First-principles data

Ti (0 1 0) surface [Cmcm], Ti-terminated, with Ti and Ti beneath; r2SCAN meta-GGA; isotropic part of the surface stress tensor (positive for tension): 0.8 N/m
Mn2AlB2 (2 0 1) surface [P4/mbm], B-terminated, with Mn beneath; r2SCAN meta-GGA; isotropic part of the surface stress tensor (positive for tension): -0.9 N/m